ScNi$_{6}$P$_{4}$ (#187)
functional: r²SCAN
DOS within ~0.4 eV of E$_{F}$: 0.495 states/eV per atom

Pt$_{4}$Au$_{5}$ (#139), neutral V$_\text{Au}$ center (next to 6 Au and 6 Pt), 27 atoms per supercell
functional: HSE03
DOS within ~0.4 eV of E$_{F}$: 0.643 states/eV per atom